Computed values

triclinic Cs2Bi2O5 (P1), -2.25% uniaxial strain along [100] by PBEsol => lowest zone-center optical phonon frequency (negative if imaginary) 37.85 cm⁻¹, mean high-frequency relative permittivity 4.507, n_∞ (orientational average) 2.123
Pd2HfSn (Pmmn) by r2SCAN => reflectivity for light of wavelength 450 nm 47 %, reflectivity for light of wavelength 550 nm 47 %, reflectivity for light of wavelength 633 nm 51 %, reflectivity for light of wavelength 650 nm 51 %